First-principles data

[SevenNet-l3i5 (machine-learned potential)] Ge2Pb3C3Sn2 (R3m) (remark: doubtful: it relaxed to a cell whose proportions differ from the given one's by over 8%): unit cell volume (hexagonal axes, 30 atoms) = 680.0 Å³
[B3LYP] CuPN2 (I-42d): unit cell volume (Z = 4) = 158.4 Å³, volume per atom = 9.900 Å³
[r2SCAN+rVV10] Bi4Te5S (C2/m): unit cell volume (20 atoms) = 671.0 Å³, volume per atom = 33.55 Å³
[LDA] InScN2 (R-3m): unit cell volume (hexagonal axes) = 139.6 Å³, number of formula units Z = 3
[r²SCAN] VAsO5 (C2): unit cell volume = 538.4 Å³, number of formula units Z = 4
[rVV10] HfW4Se10 (P-3m1): unit cell volume = 331.9 Å³, number of formula units Z = 1, volume per atom = 22.13 Å³
[r²SCAN] BeK2Te2 (Ibam): unit cell volume = 662.2 Å³, number of atoms in the cell = 20
[MACE-MPA-0 (machine-learned potential)] MoW4Nb (C2/m): unit cell volume = 196.0 Å³, number of formula units Z = 2
[PBEsol] Al2PtCo (P21): unit cell volume = 105.8 Å³, number of atoms in the cell = 8
[r²SCAN] IrNbBa2O6 (Fm-3m): unit cell volume = 536.2 Å³, number of atoms in the cell = 40
[PBE] SiGe (Pmma): unit cell volume = 87.74 Å³, number of formula units Z = 2, volume per atom = 21.94 Å³
[r²SCAN] Sc2GaInN4 (Pm): unit cell volume = 111.3 Å³, number of formula units Z = 1